Pb2Cl3F (P-4m2)
functional: r²SCAN
unit cell volume: 140.2 Å³
number of atoms in the cell: 6

In8TeSSe6 (Cm)
functional: PBE+D3(BJ)
volume of the unit cell (32 atoms): 950.4 Å³